HSE06 hybrid DFT predicts that BaAl2Se4 (space group I422) has a computed minimum direct band gap of 4.18 eV, a bandgap calculated with spin–orbit coupling (SOC) of 4.00 eV and a computed smallest same-k valence-to-conduction gap with SOC of 4.15 eV.
r2SCAN meta-GGA predicts that Ir2SnP (space group P21/c) has an ε2^inter(0.5 eV) of 32, an ε2^inter(0.75 eV) of 28, an ε2^inter(1 eV) of 28, an ε2^inter(1.25 eV) of 28, an ε2^inter(1.5 eV) of 25 and an ε2^inter(2 eV) of 23.